compound	symmetry	functional	result
TiVAs2	P-3m1	r²SCAN with spin–orbit coupling	orbital moments (spins along a, V) -0.027 μB
Co2TiIn	Fm-3m	r²SCAN with spin–orbit coupling	orbital moments (spins along c, Co) 0.047 μB; orbital moments (spins along a, Co) 0.051 μB
ZrMoCr4	F-43m	r²SCAN with spin–orbit coupling	orbital moments (spins along c, Cr) -0.018 μB; orbital moments (spins along a, Cr) -0.016 μB
LuCrPoO6	P-31c	r²SCAN with spin–orbit coupling	orbital moments (spins along [120], Cr) -0.032 μB